| Compound | Theory | Conduction band offset Ec(Cd0.75Mg0.25Se0.0625Te0.9375) − Ec(Hg0.4375Zn0.25Cd0.3125Te) [eV] | Valence band offset Ev(Hg0.4375Zn0.25Cd0.3125Te) − Ev(Cd0.75Mg0.25Se0.0625Te0.9375) [eV] | Theoretical Eg(Hg0.4375Zn0.25Cd0.3125Te) [eV] | Theoretical Eg(Cd0.75Mg0.25Se0.0625Te0.9375) [eV] |
|---|---|---|---|---|---|
| Hg0.4375Zn0.25Cd0.3125Te–Cd0.75Mg0.25Se0.0625Te0.9375 heterointerface grown on Hg0.6875Zn0.3125Te(001) | HSE06 + SOC | 0.585 | 0.383 | 0.622 | 1.590 |